Calculated properties

Compound; Space group; Case; Method; Result
SrAl₂H₂ (101̄1); P3̄m1; outermost layer H, subsurface Al; r2SCAN meta-GGA; surface energy γ 0.92 J/m2
Na₈GeAs₄; Fd3̄m; Mg substituting for Na (MgNa), 16c site (0, 0, 0); r2SCAN with HSE06 band edges; "ε(+/0) − E_v 0.69 eV; E_c − ε(+/0) 0.02 eV"
TaPtSe₃Te; Cm; -; HSE06+D3(BJ); density of electronic states g(E) within roughly 0.2 eV on either side of the Fermi level 0.456 states/eV per atom
Hf₂Zr₂CN₃; P4/mmm; -; r2SCAN meta-GGA; density of electronic states g(E) within roughly 0.2 eV on either side of the Fermi level 0.269 states/eV per atom
ScTi₃N₅; Cm; -; r2SCAN+rVV10; "theoretical density 4.41 g cm⁻³; E_hull (compound itself excluded from the hull) 62 meV per atom; cohesive energy of the solid 6.59 eV per atom"
La₃CuZn₂; P4/mmm; -; r2SCAN meta-GGA; "occupation n_3d per Zn atom 9.9; occupied Zn 3d band center relative to the Fermi level -7.20 eV"
LaPdAu₃; P2₁/m; -; r2SCAN meta-GGA; "imaginary part of the interband dielectric function at 3 eV 12; imaginary part of the interband dielectric function at 5 eV 8.2"
Cs₃Sb; P6₃/mmc; -; r2SCAN+rVV10; "ab-plane effective electron mass 0.26 m0; electron effective mass along c 0.20 m0"